DFT results

monoclinic AgInGa₄Te₈ (silver indium gallium telluride) (space group C2, #5) was studied in r2SCAN+rVV10, where its electron DOS mass mde equals 0.19 m0, its CB effective density of states at 300 K equals 2.1e+18 cm⁻³, its CB1–CB2 separation equals 0.66 eV, its mh* equals 0.60 m0, its density-of-states mass md* for holes equals 0.80 m0 and its effective density of states for holes at T = 300 K equals 1.8e+19 cm⁻³.
Within r2SCAN+rVV10, rhombohedral YInSeS (space group R3m, #160) is found to have an electron DOS mass mde of 2.2 m0, a CB effective density of states at 300 K of 8.2e+19 cm⁻³, a CB1–CB2 separation of 0.53 eV, a mh* of 0.34 m0, a density-of-states mass md* for holes of 0.39 m0 and an effective density of states for holes at T = 300 K of 6.1e+18 cm⁻³.